[r²SCAN] monoclinic BaIn2O4 [#11]: electrons per atom (filled shells, O 2p) = 5.1, band centre from the valence band top (filled shells, O 2p) = -1.50 eV
[r²SCAN] tetragonal Y2Ni2B2CN [#99]: electrons per atom (filled shells, C 2p) = 3.2, band centre from the Fermi level (filled shells, C 2p) = -3.05 eV, electrons per atom (filled shells, N 2p) = 4.1, band centre from the Fermi level (filled shells, N 2p) = -4.80 eV
[r²SCAN] rhombohedral MgS [#160]: electrons per atom (filled shells, S 3p) = 5.5, band centre from the valence band top (filled shells, S 3p) = -1.29 eV
[r²SCAN] orthorhombic Pr4C2Cl5 [#71]: electrons per atom (filled shells, Pr 5d) = 1.8, band centre from the Fermi level (filled shells, Pr 5d) = -3.59 eV, electrons per atom (filled shells, C 2p) = 3.1, band centre from the Fermi level (filled shells, C 2p) = -4.00 eV, electrons per atom (filled shells, Cl 3p) = 5.4, band centre from the Fermi level (filled shells, Cl 3p) = -5.95 eV
[r²SCAN] monoclinic Y2W2Si2C [#12]: electrons per atom (filled shells, Y 4d) = 2.1, electrons per atom (filled shells, W 5d) = 5.0, band centre from the Fermi level (filled shells, W 5d) = -2.92 eV, electrons per atom (filled shells, Si 3p) = 3.0, band centre from the Fermi level (filled shells, Si 3p) = -3.46 eV, electrons per atom (filled shells, C 2p) = 3.3
[r²SCAN] hexagonal Ti4ZnGeN2 [#187]: electrons per atom (filled shells, Ge 4p) = 2.9, band centre from the Fermi level (filled shells, Ge 4p) = -3.70 eV, electrons per atom (filled shells, N 2p) = 4.1, band centre from the Fermi level (filled shells, N 2p) = -5.69 eV
[r2SCAN+rVV10] orthorhombic KTh2Se6 [#71]: electrons per atom (filled shells, K 3p) = 6.0, band centre from the Fermi level (filled shells, K 3p) = -14.08 eV, electrons per atom (filled shells, Th 6d) = 2.3, electrons per atom (filled shells, Th 5f) = 0.6, band centre from the Fermi level (filled shells, Th 5f) = -2.14 eV, electrons per atom (filled shells, Se 4p) = 4.4
[r²SCAN] orthorhombic BaPd2Ga2Al [#63]: electrons per atom (filled shells, Ba 5p) = 5.9, band centre from the Fermi level (filled shells, Ba 5p) = -13.70 eV, electrons per atom (filled shells, Pd 4d) = 9.3, band centre from the Fermi level (filled shells, Pd 4d) = -3.62 eV, electrons per atom (filled shells, Ga 4s) = 1.2, band centre from the Fermi level (filled shells, Ga 4s) = -6.43 eV
[r²SCAN] cubic NiRhPdGa [#216]: electrons per atom (filled shells, Ni 3d) = 8.7, band centre from the Fermi level (filled shells, Ni 3d) = -1.78 eV, electrons per atom (filled shells, Rh 4d) = 8.5, band centre from the Fermi level (filled shells, Rh 4d) = -2.60 eV, electrons per atom (filled shells, Pd 4d) = 9.3, band centre from the Fermi level (filled shells, Pd 4d) = -3.59 eV
[r2SCAN+rVV10] orthorhombic KCeAgS3 [#63]: electrons per atom (filled shells, K 3p) = 6.0, band centre from the valence band top (filled shells, K 3p) = -12.96 eV, electrons per atom (filled shells, Ag 4d) = 9.8, band centre from the valence band top (filled shells, Ag 4d) = -3.54 eV, electrons per atom (filled shells, Ce 5d) = 2.2, electrons per atom (filled shells, Ce 4f) = 1.0
[r²SCAN] AuHf3N2 [P63/mmc]: electrons per atom (filled shells, Au 5d) = 9.5, band centre from the Fermi level (filled shells, Au 5d) = -5.08 eV, electrons per atom (filled shells, Hf 5d) = 2.6, band centre from the Fermi level (filled shells, Hf 5d) = -3.78 eV, electrons per atom (filled shells, N 2p) = 4.1, band centre from the Fermi level (filled shells, N 2p) = -5.92 eV
[r2SCAN+rVV10] monoclinic Cs2GaAlSe4 [#5]: electrons per atom (filled shells, Se 4p) = 4.8, band centre from the valence band top (filled shells, Se 4p) = -1.59 eV
[r²SCAN] orthorhombic Ba3Ga4Al4 [#71]: electrons per atom (filled shells, Al 3p) = 2.3, band centre from the Fermi level (filled shells, Al 3p) = -2.60 eV
[r²SCAN] tetragonal Ni4Zn8In [#139]: electrons per atom (filled shells, Ni 3d) = 9.1, band centre from the Fermi level (filled shells, Ni 3d) = -1.83 eV, electrons per atom (filled shells, Zn 3d) = 10, band centre from the Fermi level (filled shells, Zn 3d) = -7.62 eV, electrons per atom (filled shells, In 5s) = 1.6, band centre from the Fermi level (filled shells, In 5s) = -5.98 eV
[r²SCAN] trigonal SrTiTeO6 [#163]: electrons per atom (filled shells, Ti 3d) = 1.9, band centre from the valence band top (filled shells, Ti 3d) = -2.57 eV, electrons per atom (filled shells, Te 5s) = 0.7, band centre from the valence band top (filled shells, Te 5s) = -8.51 eV, electrons per atom (filled shells, Te 5p) = 1.2, band centre from the valence band top (filled shells, Te 5p) = -4.76 eV
[r²SCAN] monoclinic Y11Ta5O28 [#6]: electrons per atom (filled shells, Y 4d) = 1.1, band centre from the valence band top (filled shells, Y 4d) = -5.43 eV, electrons per atom (filled shells, Ta 5d) = 2.4, band centre from the valence band top (filled shells, Ta 5d) = -6.43 eV, electrons per atom (filled shells, O 2p) = 4.9, band centre from the valence band top (filled shells, O 2p) = -5.04 eV
[r2SCAN+rVV10] triclinic C15H12N4O4 [#2]: electrons per atom (filled shells, C 2p) = 2.6, band centre from the valence band top (filled shells, C 2p) = -5.17 eV, electrons per atom (filled shells, H 1s) = 0.6, band centre from the valence band top (filled shells, H 1s) = -6.27 eV, electrons per atom (filled shells, O 2p) = 4.7, band centre from the valence band top (filled shells, O 2p) = -2.54 eV
[r²SCAN] rhombohedral ScZrPTe [#160]: electrons per atom (filled shells, Te 5s) = 1.7, band centre from the Fermi level (filled shells, Te 5s) = -12.33 eV, electrons per atom (filled shells, Te 5p) = 4.5, band centre from the Fermi level (filled shells, Te 5p) = -3.95 eV
[r2SCAN+U] monoclinic Ca3GdTi4O12 [#6]: electrons per atom (filled shells, O 2p) = 5.0, band centre from the Fermi level (filled shells, O 2p) = -5.38 eV
[r2SCAN+rVV10] Tl4US4 [C2/m]: electrons per atom (filled shells, Tl 6s) = 1.8, band centre from the valence band top (filled shells, Tl 6s) = -5.13 eV, electrons per atom (filled shells, Tl 6p) = 1.0, electrons per atom (filled shells, U 6d) = 2.3, electrons per atom (filled shells, U 5f) = 2.9, band centre from the valence band top (filled shells, U 5f) = -0.95 eV
[r2SCAN+rVV10] SrTeSe2 [P1]: electrons per atom (filled shells, Te 5s) = 1.9, band centre from the valence band top (filled shells, Te 5s) = -11.29 eV, electrons per atom (filled shells, Te 5p) = 3.9, band centre from the valence band top (filled shells, Te 5p) = -3.19 eV, electrons per atom (filled shells, Se 4p) = 4.8, band centre from the valence band top (filled shells, Se 4p) = -2.73 eV
[r²SCAN] monoclinic LaTa2O5N [#7]: electrons per atom (filled shells, La 5d) = 1.1, band centre from the valence band top (filled shells, La 5d) = -3.51 eV, electrons per atom (filled shells, La 4f) = 0.2, band centre from the valence band top (filled shells, La 4f) = -2.43 eV, electrons per atom (filled shells, Ta 5d) = 2.4, band centre from the valence band top (filled shells, Ta 5d) = -4.11 eV
[r²SCAN] monoclinic EuTiO3Cl [#12]: electrons per atom (filled shells, O 2p) = 4.8, band centre from the valence band top (filled shells, O 2p) = -2.22 eV, electrons per atom (filled shells, Cl 3p) = 5.4, band centre from the valence band top (filled shells, Cl 3p) = -2.07 eV
[r2SCAN+rVV10] monoclinic Sc2BrCl3 [#12]: electrons per atom (filled shells, Sc 3d) = 1.7, band centre from the valence band top (filled shells, Sc 3d) = -3.02 eV, electrons per atom (filled shells, Br 4p) = 5.4, band centre from the valence band top (filled shells, Br 4p) = -5.04 eV, electrons per atom (filled shells, Cl 3p) = 5.4, band centre from the valence band top (filled shells, Cl 3p) = -5.85 eV
[r²SCAN] Ba2AcSbO6 [R-3]: electrons per atom (filled shells, Ba 5p) = 5.9, band centre from the valence band top (filled shells, Ba 5p) = -10.78 eV, electrons per atom (filled shells, Ac 6d) = 1.3, band centre from the valence band top (filled shells, Ac 6d) = -2.19 eV, electrons per atom (filled shells, Ac 5f) = 0.6, band centre from the valence band top (filled shells, Ac 5f) = -1.59 eV
[r²SCAN] tetragonal La2Ag2O2TeSe [#99]: electrons per atom (filled shells, Ag 4d) = 9.9, band centre from the valence band top (filled shells, Ag 4d) = -4.09 eV, electrons per atom (filled shells, La 5d) = 1.3, band centre from the valence band top (filled shells, La 5d) = -3.65 eV, electrons per atom (filled shells, La 4f) = 0.2, band centre from the valence band top (filled shells, La 4f) = -2.77 eV
[r²SCAN] monoclinic NiVSe2 [#11]: electrons per atom (filled shells, Ni 3d) = 8.8, band centre from the Fermi level (filled shells, Ni 3d) = -2.06 eV, electrons per atom (filled shells, V 3d) = 3.8, band centre from the Fermi level (filled shells, V 3d) = -1.89 eV, electrons per atom (filled shells, Se 4p) = 4.6, band centre from the Fermi level (filled shells, Se 4p) = -3.96 eV
[r2SCAN+rVV10] monoclinic Ba6Ag2AuI3 [#12]: electrons per atom (filled shells, Ba 5p) = 6.0, band centre from the Fermi level (filled shells, Ba 5p) = -14.68 eV, electrons per atom (filled shells, Ag 4d) = 9.9, band centre from the Fermi level (filled shells, Ag 4d) = -5.24 eV, electrons per atom (filled shells, Au 5d) = 9.8, band centre from the Fermi level (filled shells, Au 5d) = -4.88 eV
[r²SCAN] orthorhombic Eu3In2O7 [#36]: electrons per atom (filled shells, Eu 5d) = 1.1, band centre from the Fermi level (filled shells, Eu 5d) = -3.75 eV, electrons per atom (filled shells, Eu 4f) = 6.4, band centre from the Fermi level (filled shells, Eu 4f) = -0.92 eV, electrons per atom (filled shells, In 5s) = 0.5, band centre from the Fermi level (filled shells, In 5s) = -6.27 eV
[r2SCAN+rVV10] orthorhombic Y4SnSe2S [#74]: electrons per atom (filled shells, Y 4d) = 2.1, electrons per atom (filled shells, Sn 5s) = 1.3, band centre from the Fermi level (filled shells, Sn 5s) = -7.73 eV, electrons per atom (filled shells, Sn 5p) = 3.2, band centre from the Fermi level (filled shells, Sn 5p) = -1.99 eV, electrons per atom (filled shells, Se 4p) = 4.6
[r2SCAN+rVV10] trigonal Nb3SeIBr3Cl3 [#156]: electrons per atom (filled shells, Br 4p) = 5.3, band centre from the valence band top (filled shells, Br 4p) = -3.11 eV, electrons per atom (filled shells, Cl 3p) = 5.2, band centre from the valence band top (filled shells, Cl 3p) = -4.73 eV
[r²SCAN] tetragonal LaNi2GaSn [#129]: electrons per atom (filled shells, Ga 4s) = 1.2, band centre from the Fermi level (filled shells, Ga 4s) = -6.35 eV, electrons per atom (filled shells, Ga 4p) = 2.2, band centre from the Fermi level (filled shells, Ga 4p) = -2.74 eV, electrons per atom (filled shells, Sn 5s) = 1.4, band centre from the Fermi level (filled shells, Sn 5s) = -7.75 eV